Compound, Space group, Functional, Remark, Result
GeC3P, "C2/m, no. 12", r2SCAN+rVV10, -, magnetic moment 0.00 μB/formula unit
Li6NI3, "R-3, no. 148", HSE06+D3, -, total spin moment 0.00 μB per formula unit
SrN2, I4/mmm, r2SCAN+rVV10, -, magnetic moment 0.00 μB/formula unit
Co2NiGe, P4/mmm, PBEsol, doubtful: it relaxed to a cell whose proportions differ from the given one's by over 8%; other calculations of this phase find no net moment, magnetic moment 1.91 μB/formula unit
Ca2SnSe4, Cmmm, r2SCAN+rVV10, -, net magnetic moment 0.00 μB per formula unit
Rb7Na3Er4(IO3)F21, R3m, r2SCAN+rVV10, 4f moments left out, total magnetic moment 0.00 μB/formula unit
forsterite (Mg2SiO4), Pnma, r²SCAN, -, net moment 0.00 μB per formula unit
PdPS, "Pbcn, no. 60", optB86b-vdW, -, net moment 0.00 μB/formula unit
Cu3SnP7, "P21/m, no. 11", r²SCAN, -, magnetic moment 0.00 μB/formula unit
MnCrWO6, P42nm, r2SCAN+U, -, net magnetic moment 1.00 μB/formula unit
HgIn2S4, Fd-3m, r2SCAN+rVV10, -, net moment 0.00 μB/formula unit
CoLaScO4, "I4mm, no. 107", PBEsol, another spin order may be lower, total magnetic moment 1.00 μB/formula unit
NaSrAs, P-62m, r²SCAN, -, net magnetic moment 0.00 μB per formula unit
Li2Pt5Al, "Pbam, no. 55", r²SCAN, -, magnetic moment 0.00 μB/formula unit
S2O3Br3, "P1, no. 1", r2SCAN+D4, -, magnetic moment 0.00 μB/formula unit
K2SrNi4Ge4, I4/mmm, r2SCAN+rVV10, -, total magnetic moment 0.00 μB per formula unit